First-principles data

formula	space group	theory	powder d [pm/V]	largest d with pump and harmonic polarised alike [pm/V]	Miller ratio [pm/V]
tetragonal AlBiCu₂Se₄	I4̄2m, No. 121	r²SCAN	37.4	51.1	0.056
rhombohedral HfMg₂O₆Sn	R3, No. 146	r²SCAN	1.89	3.67	0.091
tetragonal BeS₅Zn₄	I4̄m2, No. 119	r²SCAN	6.48	8.86	0.079